DFT results

When BaZnCd6 (P4/mmm) is calculated with DFT-r2SCAN, the cell volume is 205.1 Å³ and the number of formula units Z is 1.
We ran DFT-PBEsol on hexagonal Mg3Y3RhPd2 (P-62m, hexagonal) and found that its cell volume is 187.1 Å³ and its number of atoms in the cell is 9.